Calculated properties

- NiCuSn2 in P21/m, #11: r²SCAN ħω_p 6.04 eV, rms Fermi velocity ⟨v_F²⟩^(1/2) 8.26 ×10⁵ m/s, λ × ρ0 11.6 ×10⁻¹⁶ Ω m², smallest intraband plasma frequency 5.04 eV, largest principal plasma frequency 6.56 eV, best-axis ρλ 10.1 ×10⁻¹⁶ Ω m²
- BaIrPdO6 in P312, -2.4% biaxial strain in the (0001) plane, other dimensions held: MACE-MPA-0 (machine-learned potential) minimum optical phonon frequency ω_min at the Γ point (imaginary modes negative) 89.36 1/cm
- Ta2MoWN4 in Amm2, #38: SCAN (remark: doubtful: it includes the strain energy of another functional's geometry) ΔE_mix vs. P-6m2 Mo3WN4 and P-6m2 Ta3WN4 -1.657 meV atom⁻¹
- LiBa2TcH6 in P-3m1, #164: r²SCAN modulus of elasticity in shear 23.5 GPa, elastic modulus (E) 58.9 GPa, Poisson coefficient 0.25, crystallographic density Dx 4.80 g/cm^3, bulk modulus −V(∂P/∂V) 39.1 GPa, universal anisotropy index A^U 1.3
- Al2SbAs in I-42d, #122, conduction electrons: HSE06+SOC absolute Seebeck coefficient S(T = 300 K) at doping level N = 1e+18 cm⁻³ -473 uV/K, absolute Seebeck coefficient S(T = 300 K) at doping level N = 1e+19 cm⁻³ -278 uV/K, absolute Seebeck coefficient S(T = 300 K) at doping level N = 1e+20 cm⁻³ -109 uV/K, absolute Seebeck coefficient S(T = 300 K) at doping level N = 1e+21 cm⁻³ -31 uV/K
- MnRuPdAl in F-43m: HSE06 (remark: not the ground state) minimum optical phonon frequency ω_min at the Γ point (imaginary modes negative) 189.9 1/cm
- WO(P2O7) in C2/m, #12, point defect Li_{i}, growth conditions most conducive to defect formation: r²SCAN+rVV10 with HSE06 band edges (remark: further charges may be stable) ΔEf(q = +1) with the Fermi energy at the VBM -2.52 eV, ΔEf(q = 0) with the Fermi energy at the VBM 0.08 eV
- CdMg3S4 in Pmm2, #25: PBEsol calculated band gap Eg 2.49 eV
- silicon in Ia-3, #206, conduction electrons: HSE06+SOC maximum S²σ/τ at 300 K 33 ×10¹⁰ W/(m K² s), maximum S²σ/τ at 600 K 71 ×10¹⁰ W/(m K² s), maximum S²σ/τ at 900 K 100 ×10¹⁰ W/(m K² s)
- C8H20I4N2O2Pb in C2/c, #15: r²SCAN+rVV10 shifted to the HSE06 gap n(589 nm, E ⊥ ab) 2.02, refractive index along the b axis at 589 nm 2.24, RI at 589 nm (along a) 2.29
- RhGe on top of Si (111): r²SCAN with HSE06 band edges Ec − EF at the interface 0.490 eV, EF − Ev at the interface 0.629 eV
- Sn4PbSe5 in I4/m, #87, under an applied pressure of 4 GPa: HSE06 average volume per atom 25.8 Å3/atom
- YCu5 (0001) (P6/mmm)/RbCaF3 (110) (Pm-3m) interface: r²SCAN+rVV10 (remark: this method failed a lab check: work of separation) W_sep 1.06 J m-2
- Cs3BaMg2Br9 in P-3m1, #164: r²SCAN+rVV10 shifted to the HSE06 gap static index of refraction (electronic only) 1.77, optical permittivity ε_opt 3.12, refractive index at 589 nm 1.80, Δn(λ → ∞) 0.007, double refraction for 589 nm light 0.009, Abbe value 34
- Ba15Sc16Ir4O45 in P1: r²SCAN net magnetic moment μ 0.00 μB per atom
- Nb3TiC2Ge2 in P3m1, #156, point defect C_{i}⁰, 32 atoms per supercell, pure elements as reference: MACE-MPA-0 (machine-learned potential) E_form 1.32 eV